Rb3AgMn2Br8 (P-3m1, trigonal) by r2SCAN+U+rVV10 -> EFG tensor eigenvalue Vzz for Ag -1.66 ×10²¹ V/m², asymmetry parameter of the electric field gradient at Ag 0.00, EFG tensor eigenvalue Vzz for Mn -3.49 ×10²¹ V/m², asymmetry parameter of the electric field gradient at Mn 0.00, unsigned quadrupole coupling constant (QCC) of Mn 27.9 MHz, highest Mn NQR frequency 8.36 MHz
PbS (lead monosulfide) (P63/mmc, hexagonal) by r2SCAN+rVV10 -> EFG tensor eigenvalue Vzz for Pb 2.38 ×10²¹ V/m², asymmetry parameter of the electric field gradient at Pb 0.00, EFG tensor eigenvalue Vzz for S -0.84 ×10²¹ V/m², asymmetry parameter of the electric field gradient at S 0.00, unsigned quadrupole coupling constant (QCC) of S 1.40 MHz, highest S NQR frequency 0.702 MHz
Ca8GaAl2 (C2/m) by r2SCAN meta-GGA -> EFG tensor eigenvalue Vzz for Ga 2.75 ×10²¹ V/m², unsigned quadrupole coupling constant (QCC) of Ga 11.4 MHz, highest Ga NQR frequency 5.70 MHz, EFG tensor eigenvalue Vzz for Al -1.30 ×10²¹ V/m², asymmetry parameter of the electric field gradient at Al 0.68
C7H9Cl4Hg2NO (P-1, triclinic) by r2SCAN+rVV10 -> EFG tensor eigenvalue Vzz for N -3.04 ×10²¹ V/m², unsigned quadrupole coupling constant (QCC) of N 1.50 MHz, highest N NQR frequency 1.23 MHz, EFG tensor eigenvalue Vzz for O -16.0 ×10²¹ V/m², asymmetry parameter of the electric field gradient at O 0.96
TlMnCr2O8 (C2/m) by r2SCAN+U -> EFG tensor eigenvalue Vzz for Cr -1.25 ×10²¹ V/m², asymmetry parameter of the electric field gradient at Cr 0.11, unsigned quadrupole coupling constant (QCC) of Cr 4.53 MHz, highest Cr NQR frequency 2.27 MHz
monoclinic Nb12WO33 by r2SCAN meta-GGA -> EFG tensor eigenvalue Vzz for W 18.8 ×10²¹ V/m², asymmetry parameter of the electric field gradient at W 0.14
CoRh4Ir5 (P4/mmm) by r2SCAN meta-GGA -> EFG tensor eigenvalue Vzz for Co 2.31 ×10²¹ V/m², asymmetry parameter of the electric field gradient at Co 0.00, unsigned quadrupole coupling constant (QCC) of Co 23.5 MHz, highest Co NQR frequency 5.03 MHz
C12H14BiBr5N2 (P21, monoclinic) by r2SCAN+rVV10 -> EFG tensor eigenvalue Vzz for Bi 26.2 ×10²¹ V/m², asymmetry parameter of the electric field gradient at Bi 0.25, unsigned quadrupole coupling constant (QCC) of Bi 267 MHz, highest Bi NQR frequency 44.3 MHz